DFT results

formula; symmetry; theory; result
Ta7Ir; Pm-3, #200; r2SCAN; "dNN(Ta–Ta) 2.58 Å; closest Ta–Ir contact distance 2.90 Å"
Nb3Ru4Zn; I4/mmm, #139; r2SCAN; "closest Nb–Ru contact distance 2.66 Å; closest Ru–Zn contact distance 2.69 Å"
C8H8O3; P-1; r²SCAN+rVV10; "closest H–O contact distance 0.99 Å; closest C–H contact distance 1.08 Å; closest C–O contact distance 1.26 Å; dNN(C–C) 1.38 Å"
Sr2Pd7In12; P-6, #174; r2SCAN; "closest Pd–In contact distance 2.70 Å; closest Sr–In contact distance 3.42 Å; closest Sr–Pd contact distance 3.44 Å"
Pt6AuSn; P4/mmm; r2SCAN; "dNN(Pt–Pt) 2.82 Å; closest Pt–Sn contact distance 2.82 Å; closest Pt–Au contact distance 2.83 Å"
CsAg3Se2; C2/m, #12; r²SCAN+rVV10; "closest Ag–Se contact distance 2.60 Å; closest Cs–Se contact distance 3.61 Å"
InSnSb2; R-3m; r²SCAN+rVV10; "closest In–Sb contact distance 3.04 Å; closest Sn–Sb contact distance 3.04 Å"
Y4N3; R-3m, #166; r²SCAN+rVV10; closest Y–N contact distance 2.34 Å